C2H10O3S in P21/c by HSE -> theoretical bandgap 6.43 eV
ilmenite-type potassium metaantimonate by HSE -> theoretical bandgap 4.64 eV
BiHgN in P-1 by r2SCAN+rVV10 -> theoretical bandgap 0.00 eV
Y4PtTeS2 in P2/m by HSE -> theoretical bandgap 0.00 eV
AlSb in F-43m, -2.4% biaxial strain in the (001) plane by DD-RSH-CAM -> theoretical bandgap 1.48 eV; vs experiment: unstrained AlSb (F-43m): band gap = 1.63 eV (300 K)
RaTm2Se4 in Pnma by HSE (remark: 4f levels left out) -> theoretical bandgap 2.25 eV
C15H12BF4N3O in P-1 by HSE -> theoretical bandgap 2.74 eV
CsBeVSe3 in Cmcm by HSE -> theoretical bandgap 1.25 eV
InPuO4(OH)2 in P-1 by HSE -> theoretical bandgap 3.02 eV
D022 niobium trialuminide, -0.5% uniaxial strain along [100] by MS-B86bl -> theoretical bandgap 0.00 eV; vs experiment: unstrained NbAl3 (tI8 (Al3Ti type), I4/mmm): band gap = 0 eV (a metal, no gap)
C12H12O6P2 in P21/c by HSE -> theoretical bandgap 3.83 eV
Ba2Mg4Zn3Ga in P-4m2 by r²SCAN -> theoretical bandgap 0.00 eV
Nd2AlN3 in C2/c by HSE (remark: 4f levels left out) -> theoretical bandgap 2.26 eV
PuTcPH2 in Cmcm by r²SCAN -> theoretical bandgap 0.00 eV
C2N2Te3 in Pnma by r2SCAN+D3(BJ) -> theoretical bandgap 1.73 eV
YPSe4 in P-1 by GW (G₀W₀@r2SCAN) -> theoretical bandgap 2.53 eV